First-principles data

C2 Si1 Ti1 [P3m1] / AM05 (remark: doubtful: it includes the strain energy of another functional's geometry) / enthalpy of formation: -0.09 eV/atom
Rh2BeH2 [P4/mmm] / PBEsol, harmonic / highest phonon frequency calculated with PBEsol: 1239 1/cm / PBEsol minimum phonon frequency ω<sub>min</sub> (negative if imaginary, otherwise set to 0): 0 1/cm / lowest zone-centre optic phonon wavenumber calculated with PBEsol (negative when imaginary): 68 1/cm / PBEsol mean vibrational frequency of hydrogen atoms: 952 1/cm / 1D u<sub>rms</sub> (H, 298 K, PBEsol): 0.147 Å / 1D u<sub>rms</sub> (H, 0 K, PBEsol): 0.1358 Å